Computed values

| Crystal | Symmetry | System | Functional | Remark | Charge-state transition level (-/+) referenced to the VBM [eV] | Charge-state transition level (-/+) under the CBM [eV] |
|---|---|---|---|---|---|---|
| MgCN2 | P63/mmc | Dy_Mg center | r2SCAN with HSE06 band edges | further charges may be stable; 4f levels left out | 3.81 | 1.16 |